[r2SCAN] Mg₃Rh₂Sr₄ [C2/m, #12]: σ_abs/V for a small spherical nanoparticle in water at λ = 400–700 nm = 31 μm²/μm³, σ_abs/V for a small spherical nanoparticle in water at λ = 700–1350 nm = 8.0 μm²/μm³
[r2SCAN+U] In₂O₆ScV [R3, #146], T = 300 K: median free path of the heat carriers = 43 nm, median v_g of heat-carrying phonons = 3.3 km/s, τ_median of heat-conducting phonons = 11 ps
[r2SCAN] GaSc₄Zn [P2₁/m, #11]: DOS at the Fermi level = 0.78 per eV per atom
[PBEsol] L21 AlCo₂Ti, -1% [110] uniaxial strain: net magnetization = 0.2 μB per atom [experimental value: unstrained AlCo2Ti (L2_1 Heusler, Fm-3m): saturation moment per atom 0.185 μB]
[r2SCAN] La2RuZnC [P4/mmm]: intraband plasma frequency = 3.86 eV, RMS Fermi velocity = 5.47 ×10⁵ m/s, ρ_0λ product = 19.1 ×10⁻¹⁶ Ω m², plasma frequency along the direction where it is lowest = 3.77 eV, ħω_p (max) = 4.04 eV, ρ × λ (best axis) = 18.8 ×10⁻¹⁶ Ω m²
[HSE06] SZn, interstitial tantalum diffusion, zinc-blende, doubly positive, unpaired electrons: 3 (remark: If the spin changes on the way, to 1 unpaired electrons, the barrier in r2SCAN could be as low as 1.21 eV; If the spin changes on the way, to 1 unpaired electrons, the barrier in HSE06 could be as low as 1.48 eV; this method missed its lab check): three-dimensional diffusion barrier = 1.65 eV
[r2SCAN] VCrMnSi [F-43m]: vanadium site moment = -1.05 μ_B, chromium site moment = 1.61 μ_B, manganese site moment = 1.48 μ_B, silicon site moment = -0.04 μ_B
[HSE06+SOC] GaAs–Al₀.₁₈₇₅Ga₀.₈₁₂₅As₀.₇₅P₀.₂₅ heterointerface, pseudomorphic on GaAs(001): conduction-band edge of Al₀.₁₈₇₅Ga₀.₈₁₂₅As₀.₇₅P₀.₂₅ above that of GaAs = 0.249 eV, valence-band edge of GaAs above that of Al₀.₁₈₇₅Ga₀.₈₁₂₅As₀.₇₅P₀.₂₅ = 0.179 eV, computed energy gap of GaAs = 1.304 eV, computed energy gap of Al₀.₁₈₇₅Ga₀.₈₁₂₅As₀.₇₅P₀.₂₅ = 1.731 eV
[the study of a defect (r2SCAN+rVV10, against HSE06's band edges, with one trapped carrier's self-interaction removed)] Mg2TeSe [R3m], interstitial Au: E_f(defect) at E_F = (E_V + E_C)/2 for the most favorable chemical potentials = 1.28 eV, ΔE_f of the interstitial (E_F at mid-gap, μ of the pure element) = 1.28 eV
[HSE06] Ge-III, rhenium on a lattice site (ReGe) (site 1 of 2), 1-in-48 replacement (remark: doubtful): ΔE_sub = 3.3 eV
[PBEsol] CrRuTa₆ [I4/mmm, #139], manganese replacing ruthenium (MnRu), 1-in-4 replacement: DOS near E_F (about ±0.4 eV) = 0.793 states/eV per atom
[r2SCAN] Ga₂In₂La₃ [C2/m, #12]: average La Bader charge = 1.32 e, average In Bader charge = -1.08 e, average Ga Bader charge = -0.89 e
[r2SCAN+U] Ca₂Na₃O₆U [C2/m, #12]: average Na Bader charge = 0.87 e, average Ca Bader charge = 1.54 e, average U Bader charge = 2.69 e, average O Bader charge = -1.39 e
[r2SCAN+U] MnNb₃O₂₄P₆ [P1, #1]: K_0 = 61 GPa
[PBEsol] Al₅Co₄Ru, (101) film, roughly 11 Å in thickness, a {510} face of the cubic parent, outermost aluminum substituted with titanium: net magnetization = 0.1 μB per atom
[PBEsol] MoNbRu [P4/nmm, #129]: elastic constant C33 = 360.8 GPa, elastic constant C44 = 70.23 GPa, Drude plasma energy ħω_p averaged over directions = 4.608 eV, basal-plane Drude plasma energy ħω_p = 4.753 eV, ħω_p,c = 4.304 eV, ⟨ρλ⟩ (orientational average) = 10.71 10⁻¹⁶ Ω m²